First-principles data

Crystal, Space group, Theory, Result
Hf2Si4CGe5, No. 156, r²SCAN, volume of the unit cell (Z = 1) 227.6 Å³
ThNCl, P4/nmm, r²SCAN, volume of the unit cell 117.2 Å³; number of atoms in the cell 6
6H-Ba3YRu2O9, -, r²SCAN, volume of the unit cell 437.7 Å³; number of formula units Z 2; volume per atom 14.59 Å³
Ti2O3S, No. 5, GGA-PBEsol, volume of the unit cell (Z = 16) 1368 Å³